Simulation summary

Compound, Space group, Case, Functional, Remark, Result
MgSnAsP, I212121, "P on As's site, in the growth that favours it most", r2SCAN+rVV10 with HSE06 band edges, -, formation energy at the VBM for charge state +2 0.74 eV; formation energy at the VBM for charge state 0 0.05 eV; formation energy at the VBM for charge state -1 2.47 eV
SrSnV₂O₈, C2/c, "strontium vacancy, in the growth regime where the defect forms most readily", r2SCAN with HSE06 band edges, further charges may be stable, formation energy at the VBM for charge state +2 2.59 eV; formation energy at the VBM for charge state 0 4.33 eV; formation energy at the VBM for charge state -1 5.77 eV; formation energy at the VBM for charge state -2 7.40 eV
Ge₈Se₇S, P-1, "interstitial selenium, in the growth regime where the defect forms most readily", r2SCAN+rVV10 with HSE06 band edges, further charges may be stable, formation energy at the VBM for charge state -2 3.75 eV
Cs₃Tb₂DyS₆, C2/m, "terbium vacancy, in the growth regime where the defect forms most readily", r2SCAN+rVV10 with HSE06 band edges, further charges may be stable, formation energy at the VBM for charge state -3 7.66 eV
Cu2InGaTe2Se2, C2, "F on Te's site, in the growth that favours it most", r2SCAN+rVV10 with HSE06 band edges, -, formation energy at the VBM for charge state +1 1.19 eV; formation energy at the VBM for charge state -1 1.94 eV
YP5O14, C2/c, "interstitial O, in the growth that favours it most", r2SCAN with HSE06 band edges, -, formation energy at the VBM for charge state +2 1.45 eV; formation energy at the VBM for charge state +1 1.61 eV; formation energy at the VBM for charge state 0 3.49 eV; formation energy at the VBM for charge state -1 6.00 eV; formation energy at the VBM for charge state -2 8.87 eV
Sr2Bi2O7, Imma, "Bi vacancy, site 4d at 0.25 0.25 0.75, in equilibrium with the phases into which the crystal would decompose", r2SCAN with HSE06 band edges, further charges may be stable, formation energy at the VBM for charge state +3 0.91 eV; formation energy at the VBM for charge state +2 2.40 eV
Mg2C3, Pnnm, "interstitial H, in the growth that favours it most", r2SCAN with HSE06 band edges, -, formation energy at the VBM for charge state +1 0.30 eV; formation energy at the VBM for charge state 0 1.74 eV; formation energy at the VBM for charge state -1 3.39 eV